Calculated properties

At the r²SCAN, against HSE06's band edges level, Bi on S's site in Sr2ZnS3 [Pnma] shows a donor energy level below the bottom of the conduction band of 2.31 eV, an acceptor level above the VBM of 1.98 eV and a deepest defect transition level, from the nearer of the VBM and CBM of 1.39 eV.

According to r²SCAN, against HSE06's band edges, F replacing O in Al₃MgNa₆O₁₂ScSn [C2, #5] has a donor energy level below the bottom of the conduction band of 0.89 eV and a deepest defect transition level, from the nearer of the VBM and CBM of 0.89 eV.

At the r²SCAN, against HSE06's band edges level, interstitial Zn in ordered MgSn₀.₅Ge₀.₅N₂ [Pmn2₁, #31] shows a donor energy level below the bottom of the conduction band of 0.25 eV and a deepest defect transition level, from the nearer of the VBM and CBM of 0.25 eV.

At the r²SCAN, against HSE06's band edges level, interstitial S in Ca2ZrO4 [Pbam] shows a donor energy level below the bottom of the conduction band of 3.16 eV, an acceptor level above the VBM of 3.39 eV and a deepest defect transition level, from the nearer of the VBM and CBM of 2.30 eV.

At the r²SCAN, against HSE06's band edges level, Cr replacing Al in Al₂GeTe [I-42d, #122] shows a donor energy level below the bottom of the conduction band of 1.40 eV, an acceptor level above the VBM of 0.90 eV and a deepest defect transition level, from the nearer of the VBM and CBM of 0.74 eV.